* Pb₂ZrHfO₆ in P4/mmm: DFT-PBE cell volume 145.0 Å³, number of formula units Z 1
* CdTe in Pnma: rev-vdW-DF2 cell volume (Z = 4) 269.9 Å³, volume per atom 33.73 Å³
* Rb2InLuS4 in P2/m: DFT (r2SCAN) cell volume (Z = 1) 206.9 Å³
* Sn₂HfGeN₄ in Cm: PET-OMat-S (machine-learned potential) cell volume 254.0 Å³, number of formula units Z 2, volume per atom 15.87 Å³
* BaZn₂Sn in R-3m: hybrid DFT (HSE06) cell volume (hexagonal axes) 334.0 Å³, number of formula units Z 3, volume per atom 27.84 Å³
* Zr₃Pt₃Al₂Ga in Amm2: MACE-MPA-0 (machine-learned potential) cell volume (18 atoms) 322.3 Å³
* ZrCu₆Al in P4/mmm: DFT (r2SCAN) cell volume 106.8 Å³, number of formula units Z 1
* HfTaN₂ in P6₃/mmc: optPBE-vdW cell volume (Z = 2) 90.23 Å³